Calculated properties

formula, space group, theory, calculated absorption onset energy minus bandgap [eV], lowest photon energy with direct absorption coefficient α_dir ≥ 10 μm⁻¹ [eV], direct-transition absorption coefficient α(589 nm) [per μm], photovoltaic efficiency limit of a 0.5 μm film from direct optical transitions [%]
bismuth osmium selenide (BiOsSe), P21/c, r2SCAN shifted to the HSE06 gap, 0.24, 1.52, 25, 25.8
Na2Pb3NpSe6, C2/m, r2SCAN+rVV10 shifted to the HSE06 gap, 0.19, 2.78, 5.8, 23.6
cesium arsenide (CsAs), P-62m, r2SCAN+rVV10 shifted to the HSE06 gap, 0.12, 3.18, 3.0, 27.5
barium iridium oxide (Ba3Ir2O9), R-3c, r2SCAN shifted to the HSE06 gap, 0.03, 2.46, 0.00, 12.4
V4O3F9, P1, r2SCAN+U shifted to the HSE06 gap, 0.27, 2.81, 0.00, 10.8
CeGdO2Te, I4mm, r2SCAN shifted to the HSE06 gap, 0.09, 3.92, 0.00, 11.5
calcium lanthanum iron oxide (CaLa2FeO6), C2/m, r2SCAN+U shifted to the HSE06 gap, 0.20, 3.04, 0.00, 11.7
barium cadmium plutonium oxide (BaCdPuO5), C2/c, r2SCAN shifted to the HSE06 gap, 0.00, 2.59, 0.00, 9.5